First-principles data

rVV10 run on C2H8N4O3 (space group P21/c, no. 14) finished: unit cell volume (68 atoms) = 577.8 Å³
r2SCAN+rVV10 run on PtCs2Kr (space group Fm-3m, no. 225) finished: cell volume V (Z = 4) = 583.4 Å³
r2SCAN run on Ta2TiMoSi4 (space group Pmm2) finished: conventional cell volume (Z = 1) = 122.4 Å³
r2SCAN+rVV10 run on TiTaBi2 intermetallic (space group C2/m, no. 12) finished: unit-cell volume = 719.7 Å³, number of formula units Z = 8
PBEsol run on Cd2Hg6Se3STe4 (space group Pm, no. 6) finished: volume of the unit cell (16 atoms) = 498.8 Å³, volume per atom = 31.18 Å³
PBE run on cubic perovskite barium titanium oxide finished: unit-cell volume (5 atoms) = 65.30 Å³
PET-OMat-S (machine-learned potential) run on Pt2Pd2In intermetallic (space group Immm, no. 71) finished: cell volume V (10 atoms) = 163.7 Å³, volume per atom = 16.37 Å³
PBE+D3(BJ) run on Al4TeSe2S (space group R3m, no. 160) finished: cell volume (hexagonal axes, 24 atoms) = 601.4 Å³
mBEEF run on zirconium iridium silicide (ZrIrSi) (space group Pnma, no. 62) finished: cell volume V = 188.4 Å³, number of formula units Z = 4
r2SCAN run on La3Sb5O12 (space group I-43m, no. 217) finished: unit cell volume = 1402 Å³, number of formula units Z = 4
PBEsol run on lithium platinum fluoride (LiPtF6) (space group R-3, no. 148) finished: unit cell volume (hexagonal axes) = 301.9 Å³, number of formula units Z = 3
r2SCAN run on Hf2CrPt (space group P4/mmm) finished: unit cell volume (Z = 1) = 69.10 Å³
WC run on Hg2Cd2SiGeSe8 (space group C2, no. 5) finished: unit cell volume = 703.5 Å³, number of formula units Z = 2
r2SCAN+rVV10 run on Lu2AsTe (space group R-3m, no. 166) finished: cell volume (hexagonal axes) = 296.6 Å³, number of atoms in the cell = 12
revTPSS run on FeCo3Al2 intermetallic (space group P-3m1, no. 164) finished: cell volume = 67.02 Å³, number of atoms in the cell = 6
HSE06 run on aluminum orthovanadate (space group P2/c, no. 13) finished: unit cell volume = 108.5 Å³, number of atoms in the cell = 12, volume per atom = 9.038 Å³